DFT results

- V2C (space group Pbcn): r2SCAN meta-GGA isochoric heat capacity (50 K) 3.9 J/(mol K), isochoric heat capacity (100 K) 19.8 J/(mol K), isochoric heat capacity (200 K) 42.6 J/(mol K), isochoric heat capacity (298 K) 54.9 J/(mol K), isochoric heat capacity (600 K) 68.4 J/(mol K), isochoric heat capacity (1000 K) 72.3 J/(mol K) [experimental value: heat capacity 55.9 J/(mol K) (α, 298.15 K)]
- Pd3CoTi8 (space group P4/mmm): PBEsol+DMFT electronic heat capacity coefficient γ 27.95 mJ/(mol K²)
- Nd2Zr2O7 (space group Fd-3m): r2SCAN meta-GGA isochoric heat capacity (50 K) 42 J/(mol K), isochoric heat capacity (100 K) 100 J/(mol K), isochoric heat capacity (200 K) 180 J/(mol K), isochoric heat capacity (298 K) 220 J/(mol K), isochoric heat capacity (600 K) 257 J/(mol K), isochoric heat capacity (1000 K) 268 J/(mol K) [experimental value: heat capacity 223.39 J/(mol K) (298 K)]
- MnCrSc (space group I212121): r2SCAN meta-GGA energy above hull 51 meV/atom, cohesive energy 3.60 eV/atom, states at Fermi level 0.43 per eV per atom, unenhanced Sommerfeld coefficient 3.06 mJ/(mol K²), density 4.67 g/cm³
- GaRh2LaSb (space group P4/nmm): r2SCAN meta-GGA energy above hull 50 meV/atom, cohesive energy 4.95 eV/atom, states at Fermi level 0.87 per eV per atom, unenhanced Sommerfeld coefficient 10.20 mJ/(mol K²), density 8.80 g/cm³, formation energy with spin-orbit coupling -0.913 eV/atom
- Mo3Zr3N4 (space group R32): PBEsol+DMFT electronic heat capacity coefficient γ 13.44 mJ/(mol K²)
- WMo2Mn5B2 (space group P4/mbm): r2SCAN meta-GGA energy above hull 197 meV/atom, cohesive energy 4.83 eV/atom, states at Fermi level 0.64 per eV per atom, unenhanced Sommerfeld coefficient 15.0 mJ/(mol K²), density 9.58 g/cm³, formation energy with spin-orbit coupling -0.051 eV/atom
- Zr10Sn7 (space group P-31m): r2SCAN meta-GGA energy above hull 4 meV/atom, cohesive energy 5.33 eV/atom, states at Fermi level 0.55 per eV per atom, unenhanced Sommerfeld coefficient 21.9 mJ/(mol K²), density 7.50 g/cm³, formation energy with spin-orbit coupling -0.640 eV/atom
- MoO3 (space group P63/m): r²SCAN, harmonic ratio of the lowest phonon gap's upper edge to its lower (1 if there is no gap) by r2SCAN 1.06, zero-point energy by r2SCAN 76.3 meV per atom, vibrational entropy at 298 K by r2SCAN 79.6 J/(mol K) [experimental value: MoO3 (Pnma): standard entropy 18.7 cal/(mol K) (298 K)]
- Sn2In6Ba (space group P4/mmm): r2SCAN meta-GGA energy above hull 93 meV/atom, cohesive energy 2.75 eV/atom, states at Fermi level 0.45 per eV per atom, unenhanced Sommerfeld coefficient 9.54 mJ/(mol K²), density 6.64 g/cm³, formation energy with spin-orbit coupling -0.196 eV/atom
- ordered MnCoPdGa0.5Al0.5 (space group P-4m2): r2SCAN meta-GGA energy above hull 18 meV/atom, cohesive energy 4.29 eV/atom, states at Fermi level 0.26 per eV per atom, unenhanced Sommerfeld coefficient 2.44 mJ/(mol K²), density 8.43 g/cm³
- MnMoVTi (space group F-43m): r2SCAN meta-GGA energy above hull 70 meV/atom, cohesive energy 4.65 eV/atom, states at Fermi level 0.94 per eV per atom, unenhanced Sommerfeld coefficient 8.84 mJ/(mol K²), density 7.19 g/cm³
- Hf2PbBaO6 (space group Imm2): r2SCAN meta-GGA lowest optical phonon at the zone centre (negative if imaginary) 23.27 cm⁻¹, mean linear thermal expansion coefficient at 300 K 5.295 10⁻⁶/K, mean Grüneisen parameter at 300 K 1.058, heat capacity at constant pressure at 300 K 208.4 J/(mol K), entropy at 298.15 K 270.9 J/(mol K)
- PdNiPt8 (space group P4/m), under biaxial strain of -0.8% in the (001) plane: PBEsol+DMFT electronic heat capacity coefficient γ 48.22 mJ/(mol K²)
- GeSbTe3 (space group R-3): r²SCAN+rVV10 isochoric heat capacity (50 K) 67.0 J/(mol K), isochoric heat capacity (100 K) 99.5 J/(mol K), isochoric heat capacity (200 K) 117.0 J/(mol K), isochoric heat capacity (298 K) 121.0 J/(mol K), isochoric heat capacity (600 K) 124.0 J/(mol K), isochoric heat capacity (1000 K) 124.5 J/(mol K)
- Ru2ScSi (space group Cmcm): r2SCAN meta-GGA energy above hull 42 meV/atom, cohesive energy 6.03 eV/atom, states at Fermi level 0.46 per eV per atom, unenhanced Sommerfeld coefficient 4.36 mJ/(mol K²), density 7.72 g/cm³
- AlTiO3 (space group R-3): PBEsol+DMFT electronic heat capacity coefficient γ 22.935 mJ/(mol K²)
- CoFeZr (space group Imma): r2SCAN meta-GGA energy above hull 47 meV/atom, cohesive energy 5.24 eV/atom, states at Fermi level 0.73 per eV per atom, unenhanced Sommerfeld coefficient 5.16 mJ/(mol K²), density 7.89 g/cm³
- AgAl with 5 of 10 Al atoms replaced by Ga: r2SCAN meta-GGA volume change on forming from the elements -3.80 %, heat of formation 0.00428 eV/atom, energy above competing phases 0.021 eV/atom
- Bi2CaO6 (space group P-31m): r2SCAN meta-GGA isochoric heat capacity (50 K) 33.3 J/(mol K), isochoric heat capacity (100 K) 78.3 J/(mol K), isochoric heat capacity (200 K) 144.0 J/(mol K), isochoric heat capacity (298 K) 178.2 J/(mol K), isochoric heat capacity (600 K) 210.6 J/(mol K), isochoric heat capacity (1000 K) 219.6 J/(mol K)
- BiGa5In5 (space group P-6m2): r2SCAN meta-GGA energy above hull 104 meV/atom, cohesive energy 2.50 eV/atom, states at Fermi level 0.28 per eV per atom, unenhanced Sommerfeld coefficient 7.2 mJ/(mol K²), density 7.08 g/cm³, formation energy with spin-orbit coupling 0.089 eV/atom
- Ga3Mg8 (space group P-1): r2SCAN meta-GGA energy above hull 7 meV/atom, cohesive energy 2.15 eV/atom, states at Fermi level 0.29 per eV per atom, unenhanced Sommerfeld coefficient 7.5 mJ/(mol K²), density 3.02 g/cm³
- TiCu2 (space group P6/mmm): r2SCAN meta-GGA mean linear thermal expansion coefficient at 300 K 11.76 10⁻⁶/K, thermal expansion coefficient across the c axis at 300 K 10.19 10⁻⁶/K, thermal expansion coefficient along the c axis at 300 K 14.89 10⁻⁶/K, mean Grüneisen parameter at 300 K 1.720, heat capacity at constant pressure at 300 K 72.54 J/(mol K), entropy at 298.15 K 92.91 J/(mol K)
- alpha-Na2S2: r2SCAN meta-GGA vibrational entropy (50 K) 12.0 J/(mol K), vibrational entropy (100 K) 43.6 J/(mol K), vibrational entropy (200 K) 96.0 J/(mol K), vibrational entropy (298 K) 132.0 J/(mol K), vibrational entropy (600 K) 198.8 J/(mol K), vibrational entropy (1000 K) 249.2 J/(mol K) [experimental value: standard entropy 25 cal/(mol K) (298 K)]
- VZrSe4 (space group C2/m): PBEsol+DMFT electronic heat capacity coefficient γ 27.708 mJ/(mol K²)
- TcRe3 (space group P63/mmc): r2SCAN meta-GGA energy above hull 5 meV/atom, cohesive energy 7.22 eV/atom, states at Fermi level 0.78 per eV per atom, unenhanced Sommerfeld coefficient 7.40 mJ/(mol K²), density 18.69 g/cm³, formation energy with spin-orbit coupling 0.011 eV/atom
- Rh3Zr2Ca (space group P4/mmm): r2SCAN meta-GGA energy above hull 1 meV/atom, cohesive energy 5.74 eV/atom, states at Fermi level 0.52 per eV per atom, unenhanced Sommerfeld coefficient 7.26 mJ/(mol K²), density 7.84 g/cm³
- Sn2NiCaGe (space group I4mm): PBEsol+DMFT electronic heat capacity coefficient γ 3.325 mJ/(mol K²)
- Sn2CdBeAs4 (space group I-4): GGA-PBEsol lowest optical phonon at the zone centre (negative if imaginary) 57.00 cm⁻¹, mean linear thermal expansion coefficient at 300 K 5.142 10⁻⁶/K, mean Grüneisen parameter at 300 K 0.609, heat capacity at constant pressure at 300 K 183.76 J/(mol K), entropy at 298.15 K 277.92 J/(mol K)
- V2Ta3Ge3 (space group P63/mcm): r2SCAN meta-GGA energy above hull 5 meV/atom, cohesive energy 6.04 eV/atom, states at Fermi level 0.62 per eV per atom, unenhanced Sommerfeld coefficient 11.68 mJ/(mol K²), density 11.71 g/cm³, formation energy with spin-orbit coupling -0.442 eV/atom
- Mo2VO6 (space group P42/mnm): r²SCAN+U energy above hull 14 meV/atom, states at Fermi level 0.20 per eV per atom, unenhanced Sommerfeld coefficient 4.14 mJ/(mol K²), density 5.70 g/cm³
- C18H20CoN4O6 (space group P-1): r²SCAN+rVV10 isochoric heat capacity (50 K) 88 J/(mol K), isochoric heat capacity (100 K) 186 J/(mol K), isochoric heat capacity (200 K) 328 J/(mol K), isochoric heat capacity (298 K) 456 J/(mol K), isochoric heat capacity (600 K) 760 J/(mol K), isochoric heat capacity (1000 K) 956 J/(mol K)